Computed values

We ran revTPSS on trigonal VTa$_3$Nb$_2$C$_6$ (P3m1, no. 156) and found that its formation enthalpy is -0.64 eV atom⁻¹.
We ran DFT-r2SCAN on monoclinic UCrP (P2$_1$/m, no. 11) and found that its formation enthalpy is -0.70 eV atom⁻¹.